Computed values

| crystal | space group | method | Dy–neighbour distance averaged over the 16 closest atoms [Å] |
|---|---|---|---|
| DyYTi$_{4}$Co$_{4}$ | Cmmm | PBEsol | 3.142 |